spin-polarised G₀W₀@r²SCAN predicts that Cu2 In2 O5 in P21212 (start: r²SCAN) has an energy of the lowest unoccupied d state above the CBM (G0W0 from r2SCAN) of 0.69 eV.